Computed values

| Compound | Symmetry | Theory | Vzz(Cu) [×10²¹ V/m²] | EFG asymmetry (Cu) | Cu NQCC (absolute value) [MHz] | Highest-frequency Cu NQR line [MHz] |
|---|---|---|---|---|---|---|
| CuGa6 | Cmcm | r²SCAN | 0.96 | 0.85 | 5.10 | 2.84 |